First-principles data

According to r²SCAN+rVV10, C18H26N2Se2Sn in C2, #5 has a formation energy of -0.06 eV/atom. At the r2SCAN meta-GGA level, RhMo5Nb6 in Immm, #71 shows a formation energy of -0.20 eV/atom.